First-principles data

U3PbK4O12 [Im-3m, No. 229] was studied in r²SCAN shifted to the HSE06 gap + SOC, where its photon energy at which the direct absorption coefficient reaches 10 μm⁻¹ equals 4.10 eV, its direct optical absorption coefficient α at λ = 589 nm equals 0.00 per μm and its ideal solar cell efficiency η (thickness L = 0.5 μm, direct absorption) equals 1.8 %.
Within r²SCAN, CoHoGe [Pnma, No. 62] is found to have an rms vibrational amplitude of holmium along a single axis at T = 0 K of 0.033 Å, an rms vibrational amplitude of cobalt along a single axis at T = 0 K of 0.044 Å and an rms vibrational amplitude of germanium along a single axis at T = 0 K of 0.039 Å.